First-principles data

Ca₂AsH (R3̄m) by DFT (PBE) → cell volume V (hexagonal axes) 278.0 Å³, number of atoms in the cell 12
intermetallic NiCu₄Sn (F4̄3m) by r2SCAN meta-GGA → cell volume V (Z = 4) 313.1 Å³